First-principles data

In$_3$Zn$_2$Sr$_3$ [Cmcm, no. 63] by r2SCAN → mean Bader charge (Sr) 1.32 e, mean Bader charge (Zn) -0.60 e, mean Bader charge (In) -0.91 e
RuIrF6 [R-3] by r2SCAN → mean Bader charge (Ru) 1.83 e, mean Bader charge (Ir) 1.81 e, mean Bader charge (F) -0.61 e
IrHf$_2$Ge$_2$ [C2/m, no. 12] by r2SCAN → mean Bader charge (Hf) 1.61 e, mean Bader charge (Ir) -1.73 e, mean Bader charge (Ge) -0.75 e
1T-CoSe$_2$ by r²SCAN+rVV10 → mean Bader charge (Co) 0.52 e, mean Bader charge (Se) -0.26 e
Pt$_2$Y$_5$As [I4/mcm, no. 140] by r2SCAN → mean Bader charge (Y) 1.49 e, mean Bader charge (Pt) -2.54 e, mean Bader charge (As) -2.13 e
Sr$_6$P$_3$S [P2$_1$/c, no. 14] by r²SCAN+rVV10 → mean Bader charge (Sr) 1.36 e, mean Bader charge (P) -2.17 e, mean Bader charge (S) -1.65 e
ScCaB$_{12}$ [P4/mmm, no. 123] by r2SCAN → mean Bader charge (Ca) 1.56 e, mean Bader charge (Sc) 1.79 e, mean Bader charge (B) -0.28 e
GdCu4Ag [F-43m] by r2SCAN → mean Bader charge (Gd) 1.51 e, mean Bader charge (Cu) -0.28 e, mean Bader charge (Ag) -0.39 e
IrLaBa$_3$O$_6$ [R-3c, no. 167] by r2SCAN → mean Bader charge (Ba) 1.53 e, mean Bader charge (La) 1.96 e, mean Bader charge (Ir) 1.24 e, mean Bader charge (O) -1.30 e
C$_8$H$_{34}$Co$_4$N$_4$O$_{18}$P$_6$ [P-1, no. 2] by r²SCAN+rVV10 → mean Bader charge (N) -1.15 e, mean Bader charge (H) 0.06 e, mean Bader charge (Co) 1.39 e, mean Bader charge (C) 0.28 e, mean Bader charge (P) 3.66 e, mean Bader charge (O) -1.52 e
ScCuCsCl₅ [C2/c, #15] by r²SCAN+rVV10 → mean Bader charge (Cs) 0.87 e, mean Bader charge (Cu) 0.70 e, mean Bader charge (Sc) 2.00 e, mean Bader charge (Cl) -0.71 e
C$_4$H$_{13}$Na$_5$O$_{16}$P$_2$ [C2/c, no. 15] by r²SCAN+rVV10 → mean Bader charge (Na) 0.90 e, mean Bader charge (H) 0.46 e, mean Bader charge (C) 1.10 e, mean Bader charge (P) 3.86 e, mean Bader charge (O) -1.41 e
Cs [I41/amd] by r2SCAN → mean Bader charge (Cs) 0.00 e
Sn$_4$Mn$_4$La$_3$ [Immm, no. 71] by r2SCAN → mean Bader charge (La) 1.38 e, mean Bader charge (Mn) 0.24 e, mean Bader charge (Sn) -1.28 e
AlAg$_3$Sr$_4$ [Pmm2, no. 25] by r2SCAN → mean Bader charge (Sr) 1.27 e, mean Bader charge (Ag) -1.40 e, mean Bader charge (Al) -0.88 e
CsNa2Y2(BO3)(PO4)2 [Cmcm] by r2SCAN → mean Bader charge (Cs) 0.91 e, mean Bader charge (Na) 0.89 e, mean Bader charge (Y) 2.31 e, mean Bader charge (B) 2.40 e, mean Bader charge (P) 3.87 e, mean Bader charge (O) -1.59 e
Co2SnTa4Se12 [C2/m] by r²SCAN+rVV10 → mean Bader charge (Co) 0.23 e, mean Bader charge (Sn) 0.73 e, mean Bader charge (Ta) 1.74 e, mean Bader charge (Se) -0.68 e
UCaF$_6$ [Fm-3m, no. 225] by r²SCAN+U → mean Bader charge (Ca) 1.72 e, mean Bader charge (U) 2.89 e, mean Bader charge (F) -0.77 e
RbAmSe4 [P4/nbm] by r²SCAN+rVV10 → mean Bader charge (Rb) 0.80 e, mean Bader charge (Am) 1.59 e, mean Bader charge (Se) -0.60 e
TiNbVAl [F-43m] by r2SCAN → mean Bader charge (Ti) 0.93 e, mean Bader charge (Nb) -0.51 e, mean Bader charge (V) 0.15 e, mean Bader charge (Al) -0.56 e
GaBa$_5$LiN$_3$F$_5$ [Pnma, no. 62] by r2SCAN → mean Bader charge (Li) 0.91 e, mean Bader charge (Ba) 1.51 e, mean Bader charge (Ga) 1.15 e, mean Bader charge (N) -1.74 e, mean Bader charge (F) -0.88 e
Sn$_4$Au$_2$Pt [C2/m, no. 12] by r2SCAN → mean Bader charge (Pt) -0.98 e, mean Bader charge (Au) -0.82 e, mean Bader charge (Sn) 0.65 e
KH$_3$PO$_3$F [P2$_1$/c, no. 14] by r2SCAN → mean Bader charge (K) 0.90 e, mean Bader charge (H) 0.27 e, mean Bader charge (P) 3.67 e, mean Bader charge (O) -1.52 e, mean Bader charge (F) -0.81 e
MnHf3Se6 [R-3] by r2SCAN → mean Bader charge (Mn) 1.06 e, mean Bader charge (Hf) 1.94 e, mean Bader charge (Se) -1.14 e
face-centered cubic Zr by r2SCAN → mean Bader charge (Zr) 0.03 e
CdBiFrCl$_6$ [P312, no. 149] by r²SCAN+rVV10 → mean Bader charge (Fr) 0.91 e, mean Bader charge (Bi) 1.76 e, mean Bader charge (Cd) 1.23 e, mean Bader charge (Cl) -0.65 e
Rh$_5$Co [P4/mmm, no. 123] by r2SCAN → mean Bader charge (Co) 0.38 e, mean Bader charge (Rh) -0.08 e
Mn$_8$Zr$_3$Sc [Cm, no. 8] by r2SCAN → mean Bader charge (Sc) 1.44 e, mean Bader charge (Zr) 1.14 e, mean Bader charge (Mn) -0.61 e
WY$_2$O$_6$ [P4$_2$/mnm, no. 136] by r2SCAN → mean Bader charge (Y) 2.28 e, mean Bader charge (W) 3.20 e, mean Bader charge (O) -1.29 e
ZnCuIr [C2/m, no. 12] by r2SCAN → mean Bader charge (Ir) -0.56 e, mean Bader charge (Cu) 0.12 e, mean Bader charge (Zn) 0.44 e
Ga$_2$Si$_2$O$_7$ [C2/m, no. 12] by r2SCAN → mean Bader charge (Ga) 2.06 e, mean Bader charge (Si) 3.34 e, mean Bader charge (O) -1.54 e
AgHf$_4$Si$_4$ [C2/m, no. 12] by r2SCAN → mean Bader charge (Hf) 1.42 e, mean Bader charge (Ag) -0.79 e, mean Bader charge (Si) -1.22 e